1. glassy Ge$_{27}$As$_{19}$Te$_{54}$ (at.%): r2SCAN+rVV10 (remark: a learned potential made the glass) mass density (ρ) 5.29 g/cm³